compound; space group; system; theory; remark; result
Ca3WO6; R-3; oxygen self-interstitial (O_i), growth conditions giving the lowest defect formation energy; r2SCAN with HSE06 band edges; further charges may be stable; "defect formation energy at the valence band maximum (q = +1) 0.74 eV; defect formation energy at the valence band maximum (q = 0) 2.20 eV; defect formation energy at the valence band maximum (q = -1) 5.34 eV; defect formation energy at the valence band maximum (q = -2) 8.31 eV"
Sr3AlP3; Cmce; substitutional oxygen impurity at the phosphorus site (OP), Wyckoff position 8f (0, 0.21, 0.4), at the chemical potential limit most favorable to the defect; r2SCAN+rVV10 with HSE06 band edges; further charges may be stable; "defect formation energy at the valence band maximum (q = +1) -0.24 eV; defect formation energy at the valence band maximum (q = -1) 3.22 eV"
Ba2ZrTiO6; Fm-3m; substitutional aluminum impurity at the titanium site (AlTi), growth conditions giving the lowest defect formation energy; r2SCAN with HSE06 band edges; -; "defect formation energy at the valence band maximum (q = +1) 1.13 eV; defect formation energy at the valence band maximum (q = 0) 1.49 eV; defect formation energy at the valence band maximum (q = -1) 2.08 eV"
ordered Cd0.5Zn0.5Se; Pmn21; cadmium on the zinc site (CdZn), growth conditions giving the lowest defect formation energy; r2SCAN+rVV10 with HSE06 band edges; -; defect formation energy at the valence band maximum (q = 0) 0.01 eV
Ba2Bi2O7; Imma; O vacancy, site 8h at 0 0.09 0.29, in equilibrium with the phases into which the crystal would decompose; r2SCAN with HSE06 band edges; further charges may be stable; defect formation energy at the valence band maximum (q = +2) -1.72 eV
CdGaAsS; R3m; substitutional indium impurity at the cadmium site (InCd), growth conditions giving the lowest defect formation energy; r2SCAN with HSE06 band edges; -; "defect formation energy at the valence band maximum (q = +1) -0.83 eV; defect formation energy at the valence band maximum (q = 0) 0.55 eV"
antifluorite Be2C; -; beryllium self-interstitial (Be_i), growth conditions giving the lowest defect formation energy; r2SCAN with HSE06 band edges; further charges may be stable; "defect formation energy at the valence band maximum (q = +2) 2.57 eV; defect formation energy at the valence band maximum (q = +1) 4.41 eV; defect formation energy at the valence band maximum (q = 0) 6.30 eV"
Sr5Ti2N6; C2/c; substitutional thulium impurity at the strontium site (TmSr), Wyckoff position 8f (0.16, 0.38, 0.72), at the chemical potential limit most favorable to the defect; r2SCAN with HSE06 band edges; further charges may be stable; "defect formation energy at the valence band maximum (q = +1) -0.83 eV; defect formation energy at the valence band maximum (q = 0) 1.39 eV"
monoclinic SrAl2O4; -; substitutional praseodymium impurity at the strontium site (PrSr), Wyckoff 2a (0.2, 0, 0.03), at the chemical potential limit that most favors the defect; r2SCAN with HSE06 band edges; further charges may be stable; "defect formation energy at the valence band maximum (q = +1) -3.99 eV; defect formation energy at the valence band maximum (q = 0) 1.06 eV; defect formation energy at the valence band maximum (q = -1) 7.97 eV"
AsPO4; P21/m; oxygen monovacancy (VO), defect at 4f (0.2, 0.56, 0.23), synthesis conditions under which it forms most readily; r2SCAN+rVV10 with HSE06 band edges; "further charges may be stable; By its imaginary polar vibration the perfect crystal would distort at 0 K, and these numbers are for the undistorted form"; "defect formation energy at the valence band maximum (q = +2) -4.66 eV; defect formation energy at the valence band maximum (q = +1) -0.67 eV"
SrNH; Pnma; substitutional silicon impurity at the nitrogen site (SiN), growth conditions giving the lowest defect formation energy; r2SCAN with HSE06 band edges; further charges may be stable; "defect formation energy at the valence band maximum (q = +2) 2.44 eV; defect formation energy at the valence band maximum (q = +1) 3.84 eV; defect formation energy at the valence band maximum (q = 0) 5.56 eV; defect formation energy at the valence band maximum (q = -1) 7.18 eV"
Cu6TaNbSe8; F-43m; niobium monovacancy (VNb), growth conditions giving the lowest defect formation energy; r2SCAN with HSE06 band edges; -; "defect formation energy at the valence band maximum (q = -2) 4.71 eV; defect formation energy at the valence band maximum (q = -3) 7.45 eV"